* cubic HfO2 in Fm-3m: r²SCAN conduction-band effective mass 0.91 m0
* monoclinic LaAsP4 in P21/m: r²SCAN (remark: without LO-TO splitting) highest Γ-point phonon frequency 485 1/cm